DFT results

[DFT (r2SCAN)] Ga₂PSb [C2/m]: unit cell volume = 160.6 Å³, number of formula units Z = 2
[DFT (PBEsol)] MnNi2Al [Fm-3m]: unit cell volume (Z = 4) = 186.7 Å³